First-principles data

At the r²SCAN level, Mg3Ir3Si8 (F-43m) shows an interband imaginary permittivity ε″ at 3 eV of 14 and an interband imaginary permittivity ε″ at 5 eV of 12. At the GLLB-SC level, NaBr (P6₃/mmc) (at 3 GPa) shows a hole effective mass (harmonic mean over directions) of 1.114 mₑ. At the PET-OMAD-S (machine-learned potential) level, HfZrW₂C₄ (P2/m) shows a compression modulus of 283 GPa. At the GGA-PBEsol level, Hg₂Mg₂Se₃Te (P4̄m2) (-0.8% biaxial strain in the (100) plane) shows a strain energy of 0.797 meV/atom and an average in-plane stress (σxx + σyy)/2 (tensile > 0) of -0.536 GPa.